amorphous Al20.8Ti11.3Y5.7O62.3
functional: r2SCAN+rVV10
remark: a learned potential made the glass
mean Z*_Al: 2.96 e
mean Z*_O: -2.14 e
mean Z*_Ti: 4.38 e
mean Z*_Y: 3.87 e